Calculations on amorphous Si0.3Te0.7O2 with r2SCAN with HSE06's shift (remark: a learned potential made the glass) yield a theoretical Tauc gap of 3.686 eV and a refractive index at 633 nm of 1.999.
Calculations on amorphous Si65Zr19Mg16 oxynitride with 53% N with r2SCAN with HSE06's shift (remark: a learned potential made the glass) yield a theoretical Tauc gap of 4.032 eV and a refractive index at 633 nm of 1.984.
With r2SCAN with HSE06's shift, we obtain for amorphous Nb0.58Si0.19Ti0.16Ge0.07O2.29 (remark: a learned potential made the glass) a theoretical Tauc gap of 4.309 eV and a refractive index at 633 nm of 2.005.
Calculations on amorphous Ge0.1Sb0.37Te0.53 with r2SCAN with HSE06's shift (remark: a learned potential made the glass; this method failed a lab check: Tauc gap, between like materials) yield a theoretical Tauc gap of 0.585 eV.
Calculations on amorphous Al0.51Ca0.27Ba0.22O1.255 with r2SCAN with HSE06's shift (remark: a learned potential made the glass) yield a theoretical Tauc gap of 5.14 eV and a refractive index at 633 nm of 1.741.
Calculations on amorphous Ti0.42Ta0.3Ge0.28O2.15 with r2SCAN with HSE06's shift (remark: a learned potential made the glass) yield a theoretical Tauc gap of 4.400 eV and a refractive index at 633 nm of 2.124.